Simulation summary

Calculations on YbSi2 (space group I41/amd) with r2SCAN yield a density of electronic states at ε_F of 0.38 per eV per atom.
With HSE06, we obtain for La2O2(CO3) (space group Cmcm) a theoretical band gap E_g of 5.46 eV.
With rev-vdW-DF2, we obtain for a two-dimensional crystal of SrGe2P2 (space group R-3m, No. 166) (1 layer) a theoretical band gap E_g of 0.70 eV.
With LDA, we obtain for AlZn2CuS4 (space group I-42m, No. 121) a directionally averaged hole effective mass (harmonic mean) of 0.542 mₑ.